DFT results

When BaMnZn2GeAs (Cmcm, No. 63) is calculated with r²SCAN, the total magnetic moment is 0.00 μB/formula unit.
We ran r²SCAN+rVV10 on SiC (Pm-3n, No. 223) and found that its total magnetic moment is 0.00 μB/formula unit.
When Ba3CrS5 (P63/mcm, No. 193) is calculated with r²SCAN, the total magnetic moment is 0.25 μB/formula unit.
When K2Mo2O7 (P-1) is calculated with r²SCAN, the total magnetic moment is 0.00 μB/formula unit.
We ran GGA-PBE on MnFeSe2 (P-3m1) (remark: another spin order may be lower) and found that its total magnetic moment is 4.98 μB/formula unit.
We ran r²SCAN+rVV10 on Cs2P4S11 (C2, No. 5) and found that its total magnetic moment is 0.00 μB/formula unit.
We ran r²SCAN+rVV10 on Mg12SbTe10I (P-4m2, No. 115) and found that its total magnetic moment is 0.00 μB/formula unit.
We ran r²SCAN on Zn2Ga2O5 (P63/mmc, No. 194) and found that its total magnetic moment is 0.00 μB/formula unit.
We ran HSE on In2TaNbO6 (R3) and found that its total magnetic moment is 0.00 μB/formula unit.
When Al4Pu4O11 (Pm) is calculated with r²SCAN+U, the total magnetic moment is 0.00 μB/formula unit.
When CsNiMnCl6 (C2, No. 5) is calculated with r²SCAN+U+rVV10, the total magnetic moment is 0.00 μB/formula unit.
When MoCu3Ga3 (R-3m) is calculated with r²SCAN, the total magnetic moment is 0.00 μB/formula unit.
When Hg2Ta2SeS3 (Pc, No. 7) is calculated with r²SCAN+rVV10 (remark: the magnetic order is undecided), the total magnetic moment is 0.30 μB/formula unit.
When FeAl2Br8 (C2/m, No. 12) is calculated with r²SCAN+U+rVV10, the total magnetic moment is 0.00 μB/formula unit.
When WMoCo6 (P-6m2, No. 187) is calculated with GGA-PBE (remark: other calculations of this phase find no net moment), the total magnetic moment is 1.83 μB/formula unit.
When CdNi2O4 (I41/amd, No. 141) is calculated with r²SCAN+U+rVV10, the total magnetic moment is 2.00 μB/formula unit.
When Mn2FeSn (Cmcm) is calculated with r²SCAN (remark: another spin order may be lower), the total magnetic moment is 7.85 μB/formula unit.
We ran rVV10 on TaMn2S6 (C2/m, No. 12) (remark: other calculations of this phase find no net moment) and found that its total magnetic moment is 5.2 μB/formula unit.
When Sc5MgSi (P21/m, No. 11) is calculated with r²SCAN (remark: the magnetic order is undecided), the total magnetic moment is 0.93 μB/formula unit.
We ran BEEF-vdW on TiVO4 (Pmc21) (remark: other calculations of this phase find no net moment) and found that its total magnetic moment is 1.00 μB/formula unit.
When Sb4As3S (Pm, No. 6) is calculated with r²SCAN+rVV10, the total magnetic moment is 0.00 μB/formula unit.
We ran r²SCAN+rVV10 on KCuHfTe3 (Cmcm, No. 63) and found that its total magnetic moment is 0.00 μB/formula unit.
We ran r²SCAN+rVV10 on CsHg3SbO6 (R-3) and found that its total magnetic moment is 0.00 μB/formula unit.
When RuCuAl2 (Fm-3m) is calculated with r²SCAN, the total magnetic moment is 0.00 μB/formula unit.
When CrFeAl (P3m1, No. 156) is calculated with r²SCAN, the total magnetic moment is 0.56 μB/formula unit.
When cubic CaZrF6 (Fm-3m) is calculated with PBE0, the total magnetic moment is 0.00 μB/formula unit.
We ran r²SCAN on MgNiSi (P4/nmm) and found that its total magnetic moment is 0.00 μB/formula unit.
When MgNiSn2O6 (R3, No. 146) is calculated with optB86b-vdW (remark: another spin order may be lower), the total magnetic moment is 2.0 μB/formula unit.
We ran r²SCAN on BiAl3Te6 (P-31c, No. 163) and found that its total magnetic moment is 0.00 μB/formula unit.
We ran SCAN on CsCl-type MnPd (remark: not the ground state) and found that its total magnetic moment is 4.55 μB/formula unit.
When Ti10Mn8FeRu (I4/mmm, No. 139) is calculated with GGA-PBEsol (remark: doubtful; another spin order may be lower), the total magnetic moment is 4.51 μB/formula unit.
We ran r²SCAN+rVV10 on cubic Na3PSe4 (I-43m) and found that its total magnetic moment is 0.00 μB/formula unit.